r²SCAN run on CoNiCu4 (space group Cm) (remark: another spin order may be lower) finished: magnetic moment = 2.15 μB per formula unit
r²SCAN run on Gd2Ru3Ir2Ga9 (space group I4/mmm) finished: magnetic moment = 15.93 μB per formula unit
r²SCAN+rVV10 run on C12H16CuN4O4 (space group P21/c) finished: magnetic moment = 1.00 μB per formula unit
r²SCAN run on CaBeAs2 (space group P21/m) finished: magnetic moment = 0.00 μB per formula unit
GGA-PBEsol run on MgNbFe2 (space group Fm-3m) (remark: another spin order may be lower) finished: magnetic moment = 0.73 μB per formula unit
r²SCAN+rVV10 run on CuSeF (space group C2/m) finished: magnetic moment = 0.00 μB per formula unit
r²SCAN run on CdGaSbS (space group R3m) finished: magnetic moment = 0.00 μB per formula unit
GGA-PBEsol run on MgNb2Si2 (space group P4/mbm) finished: magnetic moment = 0.00 μB per formula unit
GGA-PBEsol run on B2 NiAl (space group Pm-3m) finished: magnetic moment = 0.00 μB per formula unit
HSE run on CaZn2N2 (space group P-3m1) finished: magnetic moment = 0.00 μB per formula unit
r²SCAN run on Ba8Sr8Ca8WMo7O48 (space group F-43m) finished: magnetic moment = 0.00 μB per formula unit
r²SCAN+U run on NiPt2O2(AsO4) (space group C2/c) finished: magnetic moment = 0.00 μB per formula unit
r²SCAN+U run on Mg2VO3 (space group P-3m1) finished: magnetic moment = 0.00 μB per formula unit
r²SCAN run on Ti3MnGa2C2 (space group P3m1) finished: magnetic moment = 0.00 μB per formula unit
HSEsol run on K5Cu3Hf4O12 (space group P-62m) finished: magnetic moment = 0.00 μB per formula unit
r²SCAN run on norbergite (Mg3SiO4F2) finished: magnetic moment = 0.00 μB per formula unit